r²SCAN gives La4ZnSi3 (#25) a nearest-neighbour spacing d(Si–Si) of 2.52 Å, a distance between the nearest zinc and silicon atoms of 2.52 Å, a distance between the nearest lanthanum and silicon atoms of 3.17 Å and a distance between the nearest lanthanum and zinc atoms of 3.19 Å. r2SCAN+rVV10 gives CsNaPH (#156) a distance between the nearest phosphorus and hydrogen atoms of 1.44 Å, a distance between the nearest sodium and phosphorus atoms of 2.93 Å and a distance between the nearest cesium and hydrogen atoms of 3.09 Å. r2SCAN+rVV10 predicts that La3CBi (Pm-3m) has a distance between the nearest lanthanum and carbon atoms of 2.60 Å and a distance between the nearest lanthanum and bismuth atoms of 3.68 Å. r²SCAN gives Cu2GaTeS2 (#9) a distance between the nearest copper and sulfur atoms of 2.28 Å, a distance between the nearest gallium and sulfur atoms of 2.28 Å and a distance between the nearest copper and tellurium atoms of 2.57 Å. r²SCAN predicts that Au4In2SnSb (Fmmm) has a distance between the nearest gold and tin atoms of 2.82 Å, a distance between the nearest gold and indium atoms of 2.84 Å and a distance between the nearest gold and antimony atoms of 2.84 Å. r²SCAN gives Y3Ni8Sn (#160) a nearest-neighbour spacing d(Ni–Ni) of 2.47 Å, a distance between the nearest nickel and tin atoms of 2.82 Å and a distance between the nearest yttrium and nickel atoms of 2.86 Å. r2SCAN+rVV10 predicts that C8H10O2 (#14) has a distance between the nearest hydrogen and oxygen atoms of 1.01 Å, a distance between the nearest carbon and hydrogen atoms of 1.09 Å, a distance between the nearest carbon and oxygen atoms of 1.23 Å and a nearest-neighbour spacing d(C–C) of 1.33 Å. r2SCAN+rVV10 gives Ba4Cu (#64) a distance between the nearest barium and copper atoms of 3.22 Å.